Crystal  Space group  Theory  Result
tetragonal NbZn3Pt4  I4/mmm  PET-OMat-S (machine-learned potential)  unit cell volume 244.6 Å³; number of atoms in the cell 16; volume per atom 15.29 Å³
monoclinic LiCr2O5  C2/c  r2SCAN+U  unit cell volume 365.1 Å³; number of formula units Z 4
NaBa2IO6  Fm-3m  hybrid DFT (HSE06)  unit-cell volume (Z = 4) 581.6 Å³
cubic ThTaN3  Pm-3m  DFT-PBE  cell volume 66.90 Å³; number of formula units Z 1; volume per atom 13.38 Å³
orthorhombic Ni8Bi2P  Immm  HISS  unit cell volume (Z = 2) 285.7 Å³
L12 NbRu3  -  DFT (r2SCAN)  unit-cell volume 58.04 Å³; number of formula units Z 1; volume per atom 14.51 Å³
tetragonal SrMgLaIn  P4mm  PET-MAD-S 1.6 (machine-learned potential)  conventional cell volume 132.5 Å³; number of atoms in the cell 4
rhombohedral CsIrS2  R-3m  DFT-PBEsol  volume of the unit cell (hexagonal axes, Z = 3) 301.8 Å³; volume per atom 25.15 Å³
monoclinic Ti3VB4  Cm  DFT (r2SCAN)  unit cell volume (16 atoms) 162.7 Å³
Li6TiSi2O9  Cmc21  DFT (r2SCAN)  unit-cell volume (Z = 4) 730.1 Å³; volume per atom 10.14 Å³
BaCu4Sb2  Cmmm  MS-PBEl  conventional cell volume (Z = 2) 293.3 Å³; volume per atom 20.95 Å³
monoclinic ScZr5N4  C2/m  DFT (r2SCAN)  unit cell volume 289.8 Å³; number of atoms in the cell 20
3R-calcium disilicide  -  DFT (r2SCAN)  volume of the conventional unit cell (hexagonal axes, Z = 3) 201.7 Å³
cubic NbV2  Fd-3m  SevenNet-l3i5 (machine-learned potential)  conventional cell volume (Z = 8) 368.9 Å³
monoclinic Rb2NbOCl5  Pc  DFT (r2SCAN)  cell volume V 508.0 Å³; number of formula units Z 2
monoclinic C4H12CuN2O6  C2/c  r2SCAN+D3(BJ)  conventional cell volume 795.9 Å³; number of formula units Z 4
WRhCu2  P4/mmm  DFT (LDA)  conventional cell volume (4 atoms) 51.14 Å³
rhombohedral InAlN2  R3m  PET-MAD-S 1.6+D3(BJ) (machine-learned potential)  unit cell volume (hexagonal axes) 153.3 Å³; number of formula units Z 3
rhombohedral YNi4ZnGa2  R-3m  DFT (r2SCAN)  unit-cell volume (hexagonal axes) 340.1 Å³; number of formula units Z 3
monoclinic MoO2  P21/c  B3LYP  cell volume V (12 atoms) 134.6 Å³
tetragonal MnPdNiAl  P4mm  PET-OMat-S (machine-learned potential)  unit cell volume 53.81 Å³; number of formula units Z 1
L10 titanium aluminide  -  PET-OMat-S (machine-learned potential)  unit-cell volume (2 atoms) 32.46 Å³
tetragonal Ce2RuN4  I4/mmm  DFT (r2SCAN)  cell volume 179.9 Å³; number of formula units Z 2
rhombohedral gallium telluride  R-3m  r2SCAN+D3(BJ)  cell volume (hexagonal axes) 365.4 Å³; number of atoms in the cell 12